Computed values

CuCo2GaTe4 [I-42m] by MACE-MPA-0 (machine-learned potential) (remark: not the ground state) → volume of the unit cell (Z = 2) 420.0 Å³
fluorite-type AuGa2 by PET-OMAD-S (machine-learned potential) → unit cell volume (Z = 4) 224.8 Å³, volume per atom 18.73 Å³
monoclinic Au4Sn2Bi3 [No. 12] by DFT-PBEsol → volume of the conventional unit cell 439.5 Å³, number of atoms in the cell 18, volume per atom 24.42 Å³
cubic Ti7In [No. 225] by DFT-r2SCAN → conventional cell volume 566.7 Å³, number of atoms in the cell 32
monoclinic Bi2Sb2Se3Te3 [No. 6] by PET-MAD-S 1.6+D3(BJ) (machine-learned potential) → conventional cell volume (10 atoms) 309.5 Å³
LiAgS [I4/mmm] by DFT-r2SCAN → unit cell volume (24 atoms) 543.1 Å³
GaMo4S8 [F-43m] by r2SCAN0 → cell volume V (Z = 4) 923.0 Å³, volume per atom 17.75 Å³
tetragonal CSi9 [No. 82] by PET-OMat-S (machine-learned potential) → cell volume 357.7 Å³, number of formula units Z 2
paraelectric SbSI by r2SCAN+D4 → unit-cell volume (Z = 4) 367.1 Å³
cubic NbRu2Li [No. 225] by DFT-r2SCAN → volume of the unit cell 224.7 Å³, number of formula units Z 4
cubic CaS2 [No. 205] by rev-vdW-DF2 → unit cell volume 288.6 Å³, number of atoms in the cell 12
rhombohedral CdZn4Se5 [No. 160] by vdW-DF2 → unit cell volume (hexagonal axes) 816.5 Å³, number of formula units Z 3
monoclinic HfZrCo2Ni2Si4 [No. 12] by DFT-r2SCAN → unit cell volume 265.8 Å³, number of formula units Z 2, volume per atom 13.29 Å³
wurtzite MnN by DFT-r2SCAN → volume of the unit cell 44.04 Å³, number of atoms in the cell 4
fcc LaH3 by DFT-r2SCAN → unit cell volume 173.0 Å³, number of atoms in the cell 16
rhombohedral KSnP [No. 160] by HSE06+D3 → volume of the unit cell (hexagonal axes) 249.6 Å³, number of formula units Z 3
monoclinic Te [No. 12] by optB88-vdW → conventional cell volume 204.5 Å³, number of atoms in the cell 6, volume per atom 34.09 Å³
cubic CaIrP [No. 198] by DFT-r2SCAN → volume of the conventional unit cell (12 atoms) 236.4 Å³
tetragonal Ba2TiSnO6 [No. 99] by rigid-ion Morse (force field) (remark: doubtful) → cell volume V 134.1 Å³, number of formula units Z 1
trigonal ScHfNb4 [No. 164] by DFT-PBEsol → cell volume 112.4 Å³, number of formula units Z 1
FeCo4Pt [P6/mmm] by DFT-PBEsol → cell volume V 69.13 Å³, number of formula units Z 1
orthorhombic RbAu2Ge2 [No. 63] by DFT-PBE → cell volume (Z = 4) 557.0 Å³
tetragonal GdAgMnO4 [No. 129] by PBE+U → unit cell volume 177.2 Å³, number of atoms in the cell 14, volume per atom 12.66 Å³
monoclinic ScPS4 [No. 12] by r2SCAN+rVV10 → volume of the unit cell (24 atoms) 542.4 Å³